Ca2MgRh4As3 (P-4m2) | DFT (r2SCAN) | L* value 79 | redness (a*) -4 | CIE b* 8 | CIE 1976 a,b chroma 9
CaGe2 (P63mc), electrons | r2SCAN with spin–orbit coupling (remark: The undoped crystal's own electrons and holes change the coefficient by 10 μV/K or more up to 10²¹ per cm³ at 300 K, up to 10²¹ at 600 K and up to 10²¹ at 900 K, and the second set's often at heavier doping and lower temperature too. Those values hang on the overlap, and on giving electrons and holes the same relaxation time. r2SCAN can close a real gap. HSE06 gives these bands no gap) | highest power factor normalised by the relaxation time at 300 K 15 ×10¹⁰ W/(m K² s) | highest power factor normalised by the relaxation time at 600 K 51 ×10¹⁰ W/(m K² s) | highest power factor normalised by the relaxation time at 900 K 88 ×10¹⁰ W/(m K² s)
rhombohedral TlBS2 (R-3c) | r2SCAN+rVV10 | V_zz(Tl) 4.11 ×10²¹ V/m² | EFG asymmetry parameter η at the Tl site 0.01 | V_zz(B) 2.33 ×10²¹ V/m² | EFG asymmetry parameter η at the B site 0.34 | size of the B NMR quadrupolar coupling C_Q 2.29 MHz | highest zero-field quadrupole resonance frequency of the B nuclei 1.17 MHz
rhombohedral Sr2SnI6 (R-3m), H_{i}^{0} center, 36 atoms/cell | r2SCAN+rVV10 | total magnetic moment per cell 1 μB | maximum local spin moment 0.472 μB
PbSc2RuO6 (R3) | HISS | maximum local spin moment 1.389 μB
orthorhombic TaNbMo2C2N2 (Pmm2) | DFT (r2SCAN) | ρ_ph(300 K) along the best-conducting direction (r2SCAN) 15.67 micro-ohm cm | maximum-to-minimum directional resistivity ratio from the r²SCAN functional 1.47 | Ziman resistivity ρ_e-ph at T = 77 K (r²SCAN) 1.15 micro-ohm cm | r2SCAN relative temperature coefficient of the electron-phonon resistivity, d(ln ρ)/dT, at 300 K 0.510 % per K | Drude momentum relaxation time at T = 300 K calculated with r²SCAN 62.7 fs | Drude plasma frequency calculated with r2SCAN 2.07 eV
α-LiNH2 (I-4) | hybrid DFT (HSE06) | theoretical E_g 4.9 eV
beta-K2CO3, K_{i} center | DD-RSH-CAM (remark: further charges may be stable) | (0/+1) charge transition level above the VBM 7.57 eV | (0/+1) charge transition level below the CBM 1.42 eV